| formula | symmetry | case | theory | remark | result | experimental value |
|---|---|---|---|---|---|---|
| monoclinic Sr2SiO4 | - | - | DFT (r2SCAN) | - | crystal density 4.54 g/cm3; energy relative to the most stable decomposition products -59 meV/atom; cohesive energy 6.10 eV/atom | Sr2SiO4 (phase not stated): density 4.5 g/cm³ |
| amorphous B0.49Si0.4P0.11Ox | - | - | r2SCAN+rVV10 | a learned potential made the glass | mass per unit volume 2.137 g/cm3; modulus of elasticity 46.973 GPa; average number of nearest neighbors per cation 3.564; average bond distance 1.504 angstrom; ΔE_f -2.678 eV/atom | - |
| Cu16MnGa15Se24S8 | #1 | - | DFT (r2SCAN) | - | crystal density 5.27 g/cm3; energy relative to the most stable decomposition products 7 meV/atom; cohesive energy 3.61 eV/atom; DOS at E_F 0.16 per eV per atom | - |
| Ag3AsO4 | #218 | spin polarization neglected | r2SCAN+rVV10 | - | crystal density 6.76 g/cm3; cohesive energy 3.76 eV/atom; DOS at E_F 0.014 per eV per atom | Ag3AsO4 (P-43n): density 6.657 g/cm³ |
| α′-FeCo | - | - | DFT (r2SCAN) | - | crystal density 8.34 g/cm3; energy relative to the most stable decomposition products -21 meV/atom; cohesive energy 4.91 eV/atom; DOS at E_F 0.32 per eV per atom | density 8.2 g/cm³ (wairauite) |
| U2Os3Si | #194 | - | DFT (r2SCAN) | - | crystal density 17.58 g/cm3; energy relative to the most stable decomposition products -20 meV/atom; cohesive energy 7.08 eV/atom; DOS at E_F 1.00 per eV per atom | - |
| amorphous Si0.68Ca0.32Ox | - | - | r2SCAN+rVV10 | a learned potential made the glass | volumetric mass density 2.62 g/cm3 | - |
| FeV2O6 | #14 | - | r2SCAN+U | - | crystal density 3.36 g/cm3; energy relative to the most stable decomposition products 25 meV/atom | - |
| TiV8 | #139 | - | DFT (r2SCAN) | - | crystal density 6.05 g/cm3 | - |
| amorphous As58Se42 | - | - | a learned potential | - | density (d) 4.308 g/cm3; atomic density (N) 33.855 atoms/nm³; average coordination number 2.590 | - |
| Au5ZnSi | P4/mmm | - | DFT (r2SCAN) | - | crystal density 14.94 g/cm3; energy relative to the most stable decomposition products 34 meV/atom; cohesive energy 3.38 eV/atom; DOS at E_F 0.31 per eV per atom | - |
| Mg4Rh3Zn | #139 | - | DFT (r2SCAN) | - | crystal density 6.48 g/cm3; energy relative to the most stable decomposition products 15 meV/atom; cohesive energy 3.53 eV/atom; DOS at E_F 0.26 per eV per atom | - |
| SrCoZn6 | #123 | - | DFT (r2SCAN) | - | crystal density 6.164 g/cm3; avg. NN distance r_NN 2.603 angstrom; unit-cell parameter a 4.255 angstrom; c-axis lattice parameter 8.018 angstrom; average distance from the Zn site to its first coordination shell 2.708 angstrom | - |
| TiGeRuO6 | #7 | - | DFT (r2SCAN) | - | crystal density 5.83 g/cm3; energy relative to the most stable decomposition products 17 meV/atom; cohesive energy 5.64 eV/atom | - |
| Fe3Co3C | #57 | - | DFT (r2SCAN) | - | crystal density 8.34 g/cm3; energy relative to the most stable decomposition products 331 meV/atom; cohesive energy 4.97 eV/atom; DOS at E_F 0.77 per eV per atom | - |
| Ti3GeO8 | Cmmm | - | r2SCAN+rVV10 | - | crystal density 4.73 g/cm3; energy relative to the most stable decomposition products 29 meV/atom; cohesive energy 6.45 eV/atom | - |